DFT results

compound	symmetry	functional	remark	result
PdPtAu2Sn6	P21/c	r²SCAN	-	cell volume V (20 atoms) 456.2 Å³
trigonal Mg5 O6 Zn1	#164	PBEsol	-	cell volume V (Z = 1) 112.8 Å³
tetragonal Ni1 Ti2 Zr1	#123	PBEsol	-	unit cell volume (4 atoms) 64.21 Å³
tetragonal Rh1 V1	#123	HSE06	-	volume of the conventional unit cell 26.35 Å³; number of atoms in the cell 2
tetragonal Ga2 Mg1 Se4	#82	PBEsol	-	unit cell volume 349.3 Å³; number of formula units Z 2
hexagonal Ge2 Li3 Sc3 Sn1	#189	r²SCAN	-	unit cell volume 164.2 Å³; number of atoms in the cell 9
Zr7Mo	I4/mmm	PBEsol	-	conventional cell volume (Z = 2) 333.7 Å³
Sn2Ge3Si3	P3m1	PET-OMAD-S (machine-learned potential)	-	cell volume 194.3 Å³; number of formula units Z 1
rock-salt GaAs	#225	PBE+D3(BJ)	-	unit-cell volume (Z = 4) 150.3 Å³; volume per atom 18.79 Å³
monoclinic B1 Cd1 Na1 S3	#9	r2SCAN+rVV10	-	unit cell volume (24 atoms) 486.5 Å³
rhombohedral In1 O6 Sr2 Ta1	#148	r2SCANh	-	unit cell volume (hexagonal axes) 400.8 Å³; number of formula units Z 3; volume per atom 13.36 Å³
zinc-blende InP	-	PBE+D3(BJ)	-	volume of the unit cell 204.5 Å³; number of atoms in the cell 8
tetragonal Ca1 Co1 N1	#131	r²SCAN	-	volume of the unit cell (Z = 2) 89.28 Å³
WSeS	R3m	r²SCAN	-	unit-cell volume (hexagonal axes) 183.0 Å³; number of atoms in the cell 9
tetragonal Ag1 Au1 Cu1 I4	#82	PBEsol	-	unit cell volume 442.3 Å³; number of formula units Z 2; volume per atom 31.59 Å³
cubic Ag3 Cl4 Cu1	#215	PBE	-	volume of the unit cell (Z = 1) 204.2 Å³; volume per atom 25.52 Å³
rhombohedral Hf1 In2 N2	#166	LDA	-	unit cell volume (hexagonal axes, Z = 3) 247.9 Å³
CdAlSbTe	Pca21	r²SCAN	-	volume of the unit cell (Z = 4) 512.0 Å³
orthorhombic Mo1 N2 Nb1	#44	r²SCAN	-	unit cell volume (Z = 2) 83.62 Å³
Co5Ge	P-3m1	r²SCAN	-	volume of the unit cell 68.00 Å³; number of atoms in the cell 6; volume per atom 11.33 Å³
trigonal As1 In1 N1 V1	#156	r²SCAN	doubtful	cell volume 69.31 Å³; number of formula units Z 1
monoclinic Ba1 S2	#15	r²SCAN	-	unit cell volume (Z = 4) 357.6 Å³
rhombohedral Al3 Ga1 N4	#166	PET-MAD-S 1.6 (machine-learned potential)	-	unit-cell volume (hexagonal axes, 24 atoms) 204.5 Å³
hexagonal Cr1 Ge1 Ta1	#189	r²SCAN	-	unit-cell volume (9 atoms) 137.0 Å³; volume per atom 15.22 Å³
tetragonal Ag4 Au4 Pd1	#139	PET-MAD-S 1.6 (machine-learned potential)	-	volume of the conventional unit cell (18 atoms) 311.4 Å³; volume per atom 17.30 Å³
Cu4Al3	R3	LDA	-	volume of the conventional unit cell (hexagonal axes) 260.0 Å³; number of formula units Z 3
CoNiGeSi	P21	PBEsol	-	volume of the conventional unit cell (Z = 2) 92.53 Å³; volume per atom 11.57 Å³
tetragonal Li3 Zn1	#139	PBEsol	-	unit-cell volume 127.4 Å³; number of formula units Z 2; volume per atom 15.92 Å³
tsumgallite (HGaO2)	-	MACE-MPA-0 (machine-learned potential)	-	unit cell volume (16 atoms) 136.5 Å³
Y6Rh3Si5	Cm	r²SCAN	-	conventional cell volume (28 atoms) 572.0 Å³
orthorhombic N2 Sc1 Y1	#47	PET-OMAD-S (machine-learned potential)	-	volume of the conventional unit cell 152.9 Å³; number of atoms in the cell 12; volume per atom 12.74 Å³
YPd5Sb	P4/mmm	r²SCAN	-	unit-cell volume 126.8 Å³; number of formula units Z 1